Computed values

Crystal; Symmetry; Theory; ΔE_hull [meV/atom]; Cohesive energy [eV atom⁻¹]; Density of states at the Fermi level [per eV per atom]; Unrenormalised electronic heat capacity coefficient [mJ/(mol K²)]; Theoretical density [g/cc]
orthorhombic Y2ZrAl; Imm2; r2SCAN; 124; 4.54; 0.70; 6.60; 4.76